Calculated properties

r2SCAN run on Sr2LaCu (P4mm) (remark: doubtful) finished: avg. Fermi velocity vF = 2.304 10⁵ m/s